DFT results

## tetragonal CrTiAs (space group I4/mmm, no. 139)
r2SCAN results
crystallographic density D_x: 6.43 g/cm³
crystal binding energy relative to isolated atoms: 4.31 eV/atom
density of states at the Fermi level: 0.773 per eV per atom

## Y3FeCd3Sb2 (space group P-62m)
PBE results
crystallographic density D_x: 6.91 g/cm³
formation energy ΔE_cp relative to the most competing phases: 153 meV per atom
crystal binding energy relative to isolated atoms: 3.30 eV/atom
density of states at the Fermi level: 0.17 per eV per atom